Computed values

TeZn (space group P6422, no. 181) was studied in r2SCAN+rVV10, where its energy relaxation rate of a hot hole from polar optical phonon (POP) scattering equals 0.551 eV/ps, its hot-hole mean free time for polar phonon emission equals 24.4 fs, its hot-hole effective mass equals 0.399 m₀ and its 1/ε_∞ − 1/ε_0 entering the cooling rate equals 0.0306.